Rh6Ru2Cr (C2/m) was studied in r2SCAN, where its shortest center-to-vertex distance in the Rh coordination polyhedron equals 2.583 Å and its distance from rhodium to the furthest atom in its first coordination sphere equals 2.849 Å.